formula	symmetry	method	electron λ_mfp(300 K) [nm]	electron-phonon resistivity ρe-ph at room temperature [μΩ·cm]	300 K resistivity of 8-nm-wide square nanowires from r2SCAN, corrected for spin-orbit interaction where applicable [μΩ·cm]	Drude momentum relaxation time of electrons at room temperature in r2SCAN, with any spin-orbit coupling correction included [fs]	resistivity anisotropy ρ_max/ρ_min (r2SCAN, with any spin-orbit correction)	phonon-limited resistivity at room temperature along the most conductive direction (r2SCAN, with any spin-orbit correction) [μΩ·cm]
cubic SnY3C	Pm-3m	the Boltzmann equation for a metal (on r2SCAN's electron-phonon coupling, with PBEsol's spin-orbit correction)	7.0	33.42	69.1	14.9	1.00	33.42